Computed values

Task: estimate the r2SCAN, harmonic result for Cu₄TiTe₄ (space group #215).
Answer: upper bound over lower bound of the lowest forbidden phonon frequency range (DFT-r2SCAN, 1 if there is none) 1.16, zero-point vibrational energy (ZPVE) from the r2SCAN meta-GGA 25.4 meV/atom and lattice vibrational entropy (r2SCAN, T = 298 K) 352.8 J/(mol K)

Task: estimate the a learned potential, harmonic, on a structure that the potential relaxed and DFT didn't result for BeFeF₄ (space group #141).
Answer: upper edge divided by lower edge of the lowest-frequency gap in the phonon spectrum computed with a machine-learning force field (1 without a gap) 1.07, zero-point energy from a machine-learned potential 67.6 meV/atom and MLIP vibrational entropy S_vib at 298 K 123.0 J/(mol K)

Task: estimate the DFT (PBEsol) result for CsCl-type IrGa.
Answer: mean linear expansion coefficient α at 300 K 9.623 10⁻⁶/K, Grüneisen parameter at 300 K 2.477, isobaric heat capacity at 300 K 48.48 J/(mol K) and 298.15 K entropy 69.86 J/(mol K)

Task: estimate the PET-OMAD-S (machine-learned potential) result for strontium nitride chloride (Sr2NCl) (space group #166).
Answer: 298.15 K entropy 131.48 J/(mol K)

Q: What does PBEsol, harmonic give for rocksalt zirconium monoarsenide (ZrAs)?
A: The ω_upper/ω_lower for the first phonon band gap (PBEsol, 1 if none) is 1.41, the zero-point vibrational energy calculated with PBEsol is 30.3 meV/atom, the PBEsol vibrational entropy S_vib at 298 K is 68.4 J/(mol K) and the vibrational heat capacity at 298 K from PBEsol harmonic phonon calculations is 47.0 J/(mol K).

Q: What does PET-OMAD-S (machine-learned potential) give for CuMgPdSn (space group #216)?
A: The lowest zone-center optical phonon frequency (negative if imaginary) is 88.99 1/cm, the mean linear expansion coefficient α at 300 K is 23.34 10⁻⁶/K, the Grüneisen parameter at 300 K is 2.986, the isobaric heat capacity at 300 K is 101.28 J/(mol K) and the 298.15 K entropy is 160.08 J/(mol K).

Q: What does PBEsol, harmonic, at constant volume give for Ba2ScSbO6 (space group Fm-3m) (element: Sb)?
A: The vibrational heat capacity at 298 K from PBEsol harmonic phonon calculations is 204 J/(mol K).

Q: What does PBEsol, harmonic give for CsSrRu₄As₄ (space group #123)?
A: The ω_upper/ω_lower for the first phonon band gap (PBEsol, 1 if none) is 1.09, the zero-point vibrational energy calculated with PBEsol is 31.7 meV/atom, the PBEsol vibrational entropy S_vib at 298 K is 344 J/(mol K) and the vibrational heat capacity at 298 K from PBEsol harmonic phonon calculations is 233 J/(mol K).

Q: What does DFT (PBEsol) give for CaPd₂P₂ (space group #139)?
A: The lowest zone-center optical phonon frequency (negative if imaginary) is 80.07 1/cm, the mean linear expansion coefficient α at 300 K is 13.84 10⁻⁶/K, the Grüneisen parameter at 300 K is 2.215, the isobaric heat capacity at 300 K is 119.40 J/(mol K) and the 298.15 K entropy is 162.05 J/(mol K).

Q: What does PET-OMAD-S (machine-learned potential) give for Pt₃Au (space group #221)?
A: The mean linear expansion coefficient α at 300 K is 8.656 10⁻⁶/K, the Grüneisen parameter at 300 K is 2.381, the isobaric heat capacity at 300 K is 98.72 J/(mol K) and the 298.15 K entropy is 165.28 J/(mol K).

Q: What does DFT (PBEsol) give for Sc₂BiSb (space group #123)?
A: The isobaric heat capacity at 300 K is 96.84 J/(mol K) and the 298.15 K entropy is 150.20 J/(mol K).

Task: estimate the a learned potential, harmonic, on a structure that the potential relaxed and DFT didn't result for LaP3O9 (space group P21/c).
Answer: upper edge divided by lower edge of the lowest-frequency gap in the phonon spectrum computed with a machine-learning force field (1 without a gap) 1.06, zero-point energy from a machine-learned potential 98.3 meV/atom and MLIP vibrational entropy S_vib at 298 K 224 J/(mol K)